Calculated properties

compound, space group, functional, unit cell volume (Z = 2) [Å³]
BaMg₂Ge₂, "I4/mmm, No. 139", r²SCAN+rVV10, 244.3